r2SCAN gives Zr5AgIn4 (P4/mmm) an interband ε2 (3 eV) of 15 and an interband ε2 (5 eV) of 11.